[r2SCAN, on the structure from r2SCANh, of the electrons alone, at long wavelengths] In2GeS (space group I-42d, tetragonal): r2SCAN refractive index = 3.466, optical birefringence from the r2SCAN functional = 0.243